Formula & Space group & System & Theory & Result & measured \\
\hline
SrNi₂P₂ & I4/mmm, no. 139 & - & PBEsol & formation enthalpy -0.9 eV per atom & - \\
TlBe₂CrF₈ & R3̄, no. 148 & - & r²SCAN + spin-orbit coupling & Cr orbital moment for magnetization along the c axis -0.027 Bohr magnetons; orbital contribution to the Cr magnetic moment with spins oriented along the a axis -0.027 Bohr magnetons & - \\
trigonal SiO₂(011̄1)/cubic Xe(110) interface & - & - & r²SCAN+rVV10 & minimum distance across the interface d_min 3.35 Å & - \\
Ca₂CuAu₃Ga₄ & P4̄m2, no. 115 & - & r2SCAN & bare plasma frequency ω_pl 5.46 eV; root-mean-square Fermi velocity 7.54 ×10⁵ m/s; resistivity–mean free path product (ρλ) 12.8 ×10⁻¹⁶ Ω m²; lowest free-carrier plasma energy 3.65 eV; maximum plasma frequency 6.17 eV; figure of merit ρλ along the optimal transport axis 10.0 ×10⁻¹⁶ Ω m² & - \\
Pd8Cu2Ga & C2/m & - & r2SCAN & interband part of Im ε(ω) at a photon energy of 0.5 eV 85; interband part of Im ε(ω) at a photon energy of 0.75 eV 64; interband part of Im ε(ω) at a photon energy of 1 eV 51; interband part of Im ε(ω) at a photon energy of 1.25 eV 39; interband part of Im ε(ω) at a photon energy of 1.5 eV 30; interband part of Im ε(ω) at a photon energy of 2 eV 19 & - \\
NaNd₃GeS₇ & P6₃, no. 173 & at 300 K & r2SCAN & κ_L along a in a single 100 nm grain 1.2 W m⁻¹ K⁻¹; intragranular κ_lat along the b axis (grain size 100 nm) 1.2 W m⁻¹ K⁻¹; c-axis lattice thermal conductivity of a single 100 nm grain 1.9 W m⁻¹ K⁻¹ & - \\
CaMg2Ga2N4 & Cm & on the lattice of CaMg2Al2N4 & HSE06 & calculated band gap 3.1 eV & - \\
FeNi₃ & R3̄m, no. 166 & - & r2SCAN & total magnetic moment per atom 1.2 Bohr magnetons per atom & Fe0.25Ni0.75 (Pm-3m): saturation moment per atom = 1.22 μB (single crystal, 300 K, atomically ordered, volume magnetization) \\